Cs2AlHF4 (P4/mmm) was studied in GGA-PBEsol, where its unit cell volume (Z = 1) equals 161.6 Å³ and its volume per atom equals 20.20 Å³. TiAlN2 (P4/mmm) was studied in r²SCAN, where its unit cell volume (4 atoms) equals 36.08 Å³. Within r²SCAN, Sc3HfN4 (C2/m, no. 12) is found to have a unit cell volume (Z = 6) of 547.2 Å³. Within r²SCAN, Ga2P3O9F3 (P63/m) is found to have a unit cell volume of 426.7 Å³, a number of atoms in the cell of 34 and a volume per atom of 12.55 Å³. Within MEAM (force field), hcp Pb (P63/mmc) is found to have a unit cell volume (2 atoms) of 60.67 Å³. Within r²SCAN+rVV10, AuNp2I8 (P-1, no. 2) is found to have a unit cell volume (11 atoms) of 458.6 Å³. Ge2Sb4S3Te5 (Pm, no. 6) was studied in LDA, where its unit cell volume (14 atoms) equals 375.1 Å³. KSbCl4 (C2/c, no. 15) was studied in r²SCAN+rVV10, where its unit cell volume equals 704.6 Å³ and its number of formula units Z equals 4.